Computed values

When Ru2PtAl3 (#65) is calculated with GGA-PBEsol, the lowest optical phonon frequency at Γ (imaginary shown as negative) is 111.4 1/cm, the electron-phonon coupling strength λ is 0.106 and the mean free path of electrons at room temperature is 37.70 nm.
We ran r2SCAN+rVV10 on La3SnS6 (#36) and found that its magnetization M is 0.00 μB/atom.
When Ag2W2O7 (P-1) is calculated with r2SCAN with spin–orbit coupling, the r2SCAN gap with SOC is 1.78 eV.
We ran r²SCAN on NdCuOSe (#129) and found that its n(Se 4p) per atom summed over filled states is 4.9 and its selenium 4p band centre (filled states only, valence band top at zero) is -3.64 eV.
When MgCoB (P4/nmm) is calculated with r²SCAN, the 400–700 nm absorption cross section per volume of a sphere in water in the small-particle limit is 21 μm²/μm³ and the 700–1350 nm absorption cross section per volume of a sphere in water in the small-particle limit is 4.4 μm²/μm³.
We ran r2SCAN with HSE06 band edges on interstitial O in Bi10O12(SeO4)3 (C2) (remark: further charges may be stable) and found that its (+/0) thermodynamic transition level above the valence band edge is 0.95 eV, its (+/0) thermodynamic transition level below the conduction band edge is 2.96 eV, its (0/2−) thermodynamic transition level above the valence band edge is 1.48 eV and its (0/2−) thermodynamic transition level below the conduction band edge is 2.43 eV.
We ran r²SCAN on BaPbP2O7 (#62) and found that its energy above the convex hull is 0.0 meV atom⁻¹, its cohesion energy is 5.45 eV per atom, its density is 4.98 g cm⁻³ and its SOC-corrected formation energy is -2.549 eV per atom.
When TlCrPuO6 (#163) is calculated with r2SCAN+U, the closest Cr–O contact distance is 1.97 Å, the closest Pu–O contact distance is 2.08 Å and the closest Tl–O contact distance is 2.28 Å.
When a free-standing 2D crystal of CdAt2 (#166) (2-layer-thick film) is calculated with r2SCAN+D3(BJ), the directionally averaged hole effective mass (harmonic mean) is 0.593 m_0.
We ran G0W0+BSE on BaSeO4 (#141) (in the unit cell of SrSeO4) and found that its E_b (lowest direct exciton) is 1.852 eV and its n at 589 nm including e–h interaction is 1.717.
We ran DD-RSH-CAM on rhombohedral Al4C3 (shear strain of +2.25% between the [0001] and [11-20] directions) and found that its computed lowest direct bandgap is 3.018 eV.
When NpGa4 (#74) is calculated with r²SCAN, the modulus of rigidity is 49.6 GPa, the elastic modulus is 123 GPa, the Poisson ratio is 0.24, the density is 9.05 g cm⁻³, the bulk modulus of elasticity is 77.8 GPa and the Ranganathan–Ostoja-Starzewski anisotropy index is 0.17.
When Na2NiInO4 (#10) is calculated with r2SCAN+U, the magnetization M is 0.12 μB/atom.
When vanadium substituting for aluminum in AgAlSiSe4 (#82) (at the defect's most favorable μ limit) is calculated with r2SCAN+rVV10 with HSE06 band edges, the formation energy at the VBM for charge state +2 is 0.37 eV, the formation energy at the VBM for charge state +1 is 0.19 eV, the formation energy at the VBM for charge state 0 is 0.73 eV, the formation energy at the VBM for charge state -1 is 2.60 eV and the formation energy at the VBM for charge state -2 is 5.91 eV.
When Ca2ScRuO6 (#14) is calculated with HSE, the computed E_g^dir is 2.47 eV and the computed band-gap energy (incl. SOC) is 2.24 eV.
We ran GGA-PBEsol on KPrS2 (#166) (biaxial ε_∥ = -0.8%, (0001) plane) (remark: doubtful: the cells may be in different spin or electronic states, so their differences needn't come from the stated change) and found that its density of states within about 0.2 eV of the Fermi energy is 2.021 states/eV per atom, its average Fermi velocity is 0.446 10⁵ m/s, its E_strain is 0.906 meV atom⁻¹ and its mean in-plane stress σ_∥ (positive = tensile) is -0.598 GPa.